La5Ag2Au [I4/mcm] was studied in DFT-r2SCAN, where its volume of the unit cell equals 975.0 Å³, its number of formula units Z equals 4 and its volume per atom equals 30.47 Å³. Within DFT-HSE06, Ga2 O7 Si2 [P21/c, #14] is found to have a volume of the unit cell of 242.9 Å³ and a number of atoms in the cell of 22. Within PET-OMAD-S (machine-learned potential), Ga5 In1 N6 [Cm, #8] is found to have a volume of the unit cell (Z = 2) of 288.7 Å³. Hf1 S4 Sn1 [I41/a, #88] was studied in PET-OMat-S (machine-learned potential), where its volume of the unit cell equals 509.6 Å³ and its number of formula units Z equals 4. Within DFT-PBEsol, RbKS6 [C2/m] is found to have a volume of the unit cell of 433.4 Å³ and a number of formula units Z of 2. hexagonal FeInO3 was studied in r2SCAN+U, where its volume of the unit cell equals 118.2 Å³ and its number of formula units Z equals 2. Within BEEF-vdW, Zr6TeSe5 [P-62m] is found to have a volume of the unit cell of 251.1 Å³ and a number of formula units Z of 1. Within DFT-r2SCAN, AlB2-type HfB2 [P6/mmm] is found to have a volume of the unit cell of 29.67 Å³ and a number of formula units Z of 1.